Calculated properties

## cubic Co₄MoHf (space group F-43m, #216)
DFT (PBEsol) results
unit cell volume (Z = 4): 295.9 Å³

## cubic InCuZr (space group F-43m, #216)
DFT-LDA results
unit cell volume: 225.5 Å³
number of atoms in the cell: 12

## orthorhombic PtK₂Se₂ (space group Immm, #71)
LAK results
conventional cell volume (10 atoms): 276.1 Å³

## monoclinic TiCu₂CaO₄ (space group C2/c, #15)
HSE06 hybrid DFT results
unit cell volume (32 atoms): 417.0 Å³

## LiZrNbCu (space group Pmm2)
DFT (PBE) results
conventional cell volume (Z = 2): 132.9 Å³

## tetragonal Zn₃SeTe₂ (space group I-4m2, #119)
DFT (PBE) results
cell volume: 337.5 Å³
number of formula units Z: 2

## monoclinic Al₈W₃ (space group C2/m, #12)
r2SCAN meta-GGA results
unit cell volume (Z = 2): 327.8 Å³

## IrV2S4 (space group C2/m)
r2SCAN meta-GGA results
volume of the conventional unit cell: 227.8 Å³
number of atoms in the cell: 14

## trigonal WMoZrO₈ (space group P3m1, #156)
PET-OMat-S+D3(BJ) (machine-learned potential) results
unit cell volume (11 atoms): 186.0 Å³

## Ca3TbAlTi3O12 (space group Pc)
B3LYP results
cell volume V (Z = 2): 444.4 Å³

## TiTcSi (space group P-62m)
r2SCAN meta-GGA results
conventional cell volume: 127.7 Å³
number of formula units Z: 3

## TiRuS2I2 (space group Imm2)
r2SCAN+rVV10 results
volume of the unit cell (24 atoms): 573.8 Å³
volume per atom: 23.91 Å³